Simulation summary

We ran r²SCAN on GdMg3 (Fm-3m) and found that its magnetic moment per formula unit is 0.00 μB. When RuSbAs (Pmn21) is calculated with r²SCAN, the total moment μ_tot is 0.00 μB per formula unit. When SmScAs2 (R-3m) is calculated with r²SCAN (remark: another spin order may be lower), the total spin moment is 5.22 μB per formula unit. When Be2GeO4 (Cmc21) is calculated with r²SCAN, the magnetic moment is 0.00 μB per formula unit. We ran PBE+U on Cs3CrF7 (P4/mbm) (remark: another spin order may be lower) and found that its magnetic moment is 2.00 μB per formula unit. When NaCoAlF6 (R3) is calculated with r2SCAN+U, the magnetic moment per formula unit is 0.00 μB. We ran r2SCAN+U+rVV10 on CuZn9O10 (P1) (remark: the magnetic order is undecided) and found that its net magnetic moment is 1.0 μB/formula unit. We ran r²SCAN on TaMo4Sn4 (I4/m) and found that its magnetic moment per formula unit is 0.00 μB. We ran LAK on CdMn2Br6 (P-31m) (remark: other calculations of this phase find no net moment) and found that its magnetic moment per formula unit is 10.00 μB. We ran r2SCAN+D4 on GaIrI6 (F222) and found that its magnetic moment per formula unit is 0.00 μB. We ran vdW-DF-cx on RhTe (P4/nmm) and found that its net moment per formula unit is 0.00 μB. When PH2Cl3 (P1) is calculated with r2SCAN+D3, the magnetic moment is 0.00 μB/formula unit. We ran r2SCAN+U+rVV10 on K3Mo2Br3Cl6 (P1) and found that its magnetic moment is 0.00 μB per formula unit. When NaTlCd2Te4 (I-42m) is calculated with r2SCAN+rVV10, the net magnetic moment is 0.00 μB per formula unit. When MgBe2O3 (Pbcn) is calculated with r²SCAN, the total moment μ_tot is 0.00 μB per formula unit. We ran r²SCAN on Pb2MnTeO6 (Fm-3m) and found that its total magnetic moment per formula unit is 0.00 μB. We ran revPBE on C15 ZrMo2 (Fd-3m) and found that its total magnetic moment is 0.00 μB/formula unit. We ran r2SCAN+rVV10 on C12H9BNF5 (P1) and found that its net magnetic moment is 0.00 μB/formula unit. We ran r²SCAN on Fe2P2O7 (C2/m) (remark: other calculations of this phase find no net moment) and found that its net moment per formula unit is 8.00 μB. When NiIrGe2 (Pmn21) is calculated with r²SCAN, the magnetic moment is 0.00 μB/formula unit. When TaRu2 (P-3m1) is calculated with r²SCAN, the total spin moment is 0.00 μB/formula unit. We ran HSE06 on rhombohedral AgBiSe2 (R-3m) and found that its total magnetic moment is 0.00 μB per formula unit. We ran r2SCAN+rVV10 on K3BS3 (P21/c) and found that its magnetic moment per formula unit is 0.00 μB. When SiSeS (I212121) is calculated with HSE06, the net moment per formula unit is 0.00 μB. We ran r²SCAN on CoAl3 (P63/mmc) and found that its M_tot per f.u. is 0.00 μ_B. We ran HSE06 on Ca5La6Ga18O6SeS36 (P1) and found that its total magnetic moment is 0.00 μB per formula unit. We ran RPBE+SOC on NiFe (Pm-3m) and found that its magnetic moment is 3.51 μB/formula unit. We ran r2SCAN+rVV10 on B4 MgS and found that its net moment is 0.00 μB/formula unit. We ran r²SCAN on Gd6NiAl2 (Immm) and found that its magnetic moment is 0.00 μB/formula unit. We ran r2SCAN+rVV10 on Cu2GaBSe4 (I-4) and found that its magnetic moment is 0.00 μB per formula unit. When ε-Cu3Sn (Pmmn) is calculated with r²SCAN, the total moment μ_tot is 0.00 μB per formula unit. When Mn3AgC (Pm-3m) is calculated with r²SCAN, the magnetic moment per formula unit is 0.00 μB.